When O$_4$SiSn [P2$_1$] is calculated with r2SCAN meta-GGA, the conventional cell volume is 418.4 Å³, the number of formula units Z is 4 and the volume per atom is 17.43 Å³.
When PtS$_2$Se$_2$Sn [P$\bar{3}$m1] is calculated with r²SCAN+rVV10, the unit cell volume is 135.5 Å³, the number of formula units Z is 1 and the volume per atom is 22.58 Å³.
When Ba$_2$I$_2$Te [R$\bar{3}$m] is calculated with r²SCAN+rVV10, the cell volume V (hexagonal axes, Z = 3) is 716.2 Å³.
When AsBa$_3$P$_3$Pd$_6$Sb$_2$ [Cm] is calculated with DFT (PBEsol), the conventional cell volume is 658.4 Å³, the number of atoms in the cell is 30 and the volume per atom is 21.95 Å³.
When SrMn2Sn2 [I4/mmm] is calculated with DFT-LDA, the volume of the conventional unit cell (10 atoms) is 219.5 Å³.
When GeMg$_2$O$_4$ [Pbam] is calculated with rigid-ion Morse (force field), the unit-cell volume is 138.7 Å³ and the number of formula units Z is 2.
We ran r2SCAN meta-GGA on AuCdSn [P6$_3$/mmc] and found that its unit-cell volume (6 atoms) is 132.4 Å³.
When InAl2As3 [P3m1] is calculated with DFT (PBEsol), the unit-cell volume is 147.4 Å³, the number of atoms in the cell is 6 and the volume per atom is 24.57 Å³.
When alpha-cristobalite GeO2 [P41212] is calculated with DFT (PBEsol), the volume of the conventional unit cell is 178.5 Å³ and the number of atoms in the cell is 12.
We ran r²SCAN+rVV10 on Ce$_5$Si$_3$ [P6$_3$/mcm] and found that its cell volume V (Z = 2) is 429.8 Å³ and its volume per atom is 26.86 Å³.
We ran DFT (PBEsol) on NbSe$_5$Ta [Pm] and found that its volume of the unit cell (7 atoms) is 192.9 Å³ and its volume per atom is 27.56 Å³.
We ran revTPSS on Ni$_2$Si$_2$Y [I4/mmm] and found that its unit cell volume (10 atoms) is 145.6 Å³.
When RhOSe [P-3m1] is calculated with r²SCAN+rVV10, the unit-cell volume is 98.16 Å³ and the number of atoms in the cell is 6.
We ran DFT (PBEsol) on V$_4$W [I4/m] and found that its conventional cell volume (10 atoms) is 134.9 Å³ and its volume per atom is 13.49 Å³.
When Al$_2$Hf$_3$Nb$_2$Zr [Pmmm] is calculated with r2SCAN meta-GGA, the unit cell volume is 155.6 Å³, the number of formula units Z is 1 and the volume per atom is 19.45 Å³.
When AlMo$_3$Nb$_3$Ta [R3] is calculated with vdW-DF2, the cell volume (hexagonal axes) is 430.2 Å³, the number of formula units Z is 3 and the volume per atom is 17.93 Å³.
When SrLaN3 [Cmcm] is calculated with r2SCAN meta-GGA, the cell volume is 344.6 Å³ and the number of atoms in the cell is 20.
We ran r²SCAN+rVV10 on CaSb2Te4 [R-3m] and found that its conventional cell volume (hexagonal axes, Z = 3) is 691.3 Å³.
When Mg4Pt2H [I-42m] is calculated with DFT (PBEsol), the unit cell volume (14 atoms) is 224.1 Å³.
When BaAg2SiSe2Te2 [Fmm2] is calculated with HSE06 hybrid DFT, the unit cell volume (32 atoms) is 943.3 Å³.
We ran PET-MAD-S 1.6 (machine-learned potential) on MoAs [I41md] and found that its volume of the conventional unit cell (8 atoms) is 129.9 Å³.
We ran DFT (PBE) on Os$_4$RhTa$_4$ [P4/mmm] and found that its conventional cell volume is 288.4 Å³ and its number of formula units Z is 2.
When CdSb$_4$Sn$_2$Zn [I$\bar{4}$] is calculated with HSE06 hybrid DFT, the cell volume is 532.3 Å³, the number of formula units Z is 2 and the volume per atom is 33.27 Å³.
We ran vdW-DF on CuIrS$_4$ [Cmmm] and found that its cell volume (Z = 2) is 234.7 Å³ and its volume per atom is 19.56 Å³.
When AcP$_4$PaSr$_2$ [P2/m] is calculated with r²SCAN+rVV10, the volume of the unit cell is 223.0 Å³, the number of formula units Z is 1 and the volume per atom is 27.88 Å³.
When InSbSe$_3$ [R3m] is calculated with PET-OMAD-S+D3(BJ) (machine-learned potential), the volume of the conventional unit cell (hexagonal axes) is 361.2 Å³ and the number of atoms in the cell is 15.
We ran PBEsol+D3 on Sr2HgP2 [I4/mmm] and found that its volume of the conventional unit cell is 295.7 Å³, its number of atoms in the cell is 10 and its volume per atom is 29.57 Å³.
We ran DFT (PBEsol) on Ba2TiMoO6 [Fm-3m] and found that its conventional cell volume (40 atoms) is 512.2 Å³.
We ran HSE06 hybrid DFT on AlGaN$_5$Sc$_3$ [P1] and found that its cell volume is 129.1 Å³, its number of formula units Z is 1 and its volume per atom is 12.91 Å³.
We ran r2SCAN meta-GGA on Cu2ZnMnS4 [I-42m] and found that its cell volume (Z = 2) is 297.3 Å³.
We ran r2SCAN meta-GGA on Cs2Mg(H2P2O7)2·2H2O [P-1] and found that its conventional cell volume is 389.4 Å³, its number of formula units Z is 1 and its volume per atom is 12.56 Å³.
When GeMn [C2/m] is calculated with r2SCAN meta-GGA, the volume of the unit cell (Z = 8) is 259.0 Å³ and the volume per atom is 16.19 Å³.